Computed values

## Ca5S6Y (C2/m, monoclinic)
DFT-r2SCAN results
unscreened Drude plasma frequency ħω_p: 2.96 eV
unscreened plasma energy (minimum over polarisation directions): 2.91 eV
lowest bulk plasmon energy: 1.35 eV
width Δ(ħω) of the transparency band above the plasmon: 2.60 eV
solar energy absorption of an opaque layer: 71 %
visible light transmittance of a 10 nm film: 96 %

## CoGdSi3 (I4mm, tetragonal)
DFT-r2SCAN results
unscreened Drude plasma frequency ħω_p: 3.48 eV
unscreened plasma energy (minimum over polarisation directions): 2.68 eV
lowest bulk plasmon energy: 17.67 eV
solar energy absorption of an opaque layer: 43 %
visible light transmittance of a 10 nm film: 19 %
spectral width of the indefinite-permittivity range: 0.00 eV

## Ir2RhSn4 (C2/m, monoclinic)
DFT-r2SCAN results
unscreened Drude plasma frequency ħω_p: 4.16 eV
unscreened plasma energy (minimum over polarisation directions): 2.80 eV
lowest bulk plasmon energy: 15.86 eV
solar energy absorption of an opaque layer: 48 %
visible light transmittance of a 10 nm film: 29 %
spectral width of the indefinite-permittivity range: 0.00 eV

## C15 CaPt2 (Fd-3m)
DFT-r2SCAN results
unscreened Drude plasma frequency ħω_p: 4.89 eV
−ε′/ε″ (633 nm): 0.39
solar energy absorption of an opaque layer: 37 %
visible light transmittance of a 10 nm film: 28 %
average imaginary part of the interband relative permittivity (800–2500 nm): 32

## Au2ScSi2Y (P3m1, trigonal)
DFT-r2SCAN results
unscreened Drude plasma frequency ħω_p: 1.59 eV
unscreened plasma energy (minimum over polarisation directions): 1.08 eV
lowest bulk plasmon energy: 15.22 eV
solar energy absorption of an opaque layer: 47 %
visible light transmittance of a 10 nm film: 19 %
spectral width of the indefinite-permittivity range: 0.00 eV

## Ni11As8 (P41212)
DFT-r2SCAN results
unscreened Drude plasma frequency ħω_p: 1.90 eV
unscreened plasma energy (minimum over polarisation directions): 1.09 eV
lowest bulk plasmon energy: 20.14 eV
−ε′/ε″ (633 nm): 0.24
solar energy absorption of an opaque layer: 40 %
visible light transmittance of a 10 nm film: 27 %

## Au2In2Rb (C2/m, monoclinic)
DFT-r2SCAN results
unscreened Drude plasma frequency ħω_p: 4.53 eV
unscreened plasma energy (minimum over polarisation directions): 3.72 eV
lowest bulk plasmon energy: 7.64 eV
−ε′/ε″ (633 nm): 0.69
solar energy absorption of an opaque layer: 37 %
visible light transmittance of a 10 nm film: 38 %

## ScTe2 (Cmcm, orthorhombic)
r²SCAN+rVV10 results
unscreened Drude plasma frequency ħω_p: 3.02 eV
unscreened plasma energy (minimum over polarisation directions): 0.69 eV
lowest bulk plasmon energy: 6.47 eV
threshold photon energy ħω_ib for interband absorption: 0.97 eV
solar energy absorption of an opaque layer: 60 %
visible light transmittance of a 10 nm film: 36 %